Simulation summary

InAl3Sb4 (space group Pmm2, no. 25) by PBE -> unit cell volume 253.2 Å³, number of formula units Z 1